Sc4O4N (R-3m); PBEsol; magnetic moment per atom 0.0 μB/atom
SnFe5 (C2/m); PBEsol; magnetic moment per atom 1.9 μB/atom
Zr4BN3 (Pm-3m); r2SCAN; magnetic moment per atom 0.0 μB/atom
zinc-blende ZnPo; r2SCAN+rVV10; magnetic moment per atom 0.0 μB/atom
SnLiSb (P4/nmm); r2SCAN; magnetic moment per atom 0.0 μB/atom
Lu31YO64 (Cm); r2SCAN; magnetic moment per atom 0.0 μB/atom
aluminum arsenide; HSE06+D3; magnetic moment per atom 0.0 μB/atom
Cs2MoOCl5 (I4mm); LDA; magnetic moment per atom 0.1 μB/atom
CrNb2HfC4 (C2/m); PBEsol; magnetic moment per atom 0.2 μB/atom
RbY7Te20 (Cmcm); PBEsol; magnetic moment per atom 0.0 μB/atom
Zr3MgN4 (I4/mmm); r2SCAN; magnetic moment per atom 0.0 μB/atom
SnBiLuO6 (Pna21); r2SCAN+rVV10; magnetic moment per atom 0.0 μB/atom
AlCu5O4 (Pnna); r2SCAN; magnetic moment per atom 0.0 μB/atom
AcS2 (C2/m); r2SCAN; magnetic moment per atom 0.0 μB/atom
ScSn2 (I41/amd); r2SCAN; magnetic moment per atom 0.0 μB/atom
antimony nitride (P213); r2SCAN+rVV10; magnetic moment per atom 0.0 μB/atom
Cs2SbBrCl5 (I41/amd); HSEsol; magnetic moment per atom 0.0 μB/atom
PbFe3C4O12 (C2); r2SCAN+U; magnetic moment per atom 0.2 μB/atom
trivanadium pentoxide (Cmcm); r2SCAN+rVV10; magnetic moment per atom 0.6 μB/atom
YFeRhSi2 (I-4m2); r2SCAN; magnetic moment per atom 0.0 μB/atom
CuCe4O9 (Fmmm); r2SCAN; magnetic moment per atom 0.0 μB/atom
VRuAu (P4/nmm); r2SCAN; magnetic moment per atom 0.0 μB/atom
Pu3KRb4O12 (I4/m); r2SCAN+U; magnetic moment per atom 0.2 μB/atom
Cu2Pd6Ni (Fmmm); r2SCAN; magnetic moment per atom 0.2 μB/atom
GdZnGa (P63/mmc); r2SCAN; magnetic moment per atom 2.5 μB/atom
Ni2WCrBa2As4 (C222), 1 + 1 superlattice; PBEsol; magnetic moment per atom 0.3 μB/atom
Zn15PtO16 (Cm); PBEsol; magnetic moment per atom 0.0 μB/atom
FeCo2Pt5 (Pbam); r2SCAN; magnetic moment per atom 1.1 μB/atom
lutetium borate (P-62c); PBE0; magnetic moment per atom 0.0 μB/atom
SrLaVO4 (I4mm); r2SCAN+U; magnetic moment per atom 0.0 μB/atom
AlMnVC (P-3m1); r2SCAN; magnetic moment per atom 0.6 μB/atom
Ru2NiHfB (P4/mmm); r2SCAN; magnetic moment per atom 0.2 μB/atom